Computed values

- K3Ta2AsS11 (Cc), on the r2SCAN structure: an optimally tuned hybrid with spin-orbit coupling computed band gap 3.32 eV [experiment: optical gap = 2.21 eV (powder, electronic absorption spectroscopy)]
- amorphous Hf65Si35 oxynitride with 50% N: r2SCAN+rVV10 (remark: a learned potential made the glass) electronic dielectric constant 5.00, static dielectric constant 18.5